compound	symmetry	functional	absorption of a small sphere in water (400 to 700 nm) [μm²/μm³]	absorption of a small sphere in water (700 to 1350 nm) [μm²/μm³]
PdCa2As	P2_1/m	DFT (r2SCAN)	17	4.5
Ni2In-type FeMnGe	-	DFT (r2SCAN)	17	6.1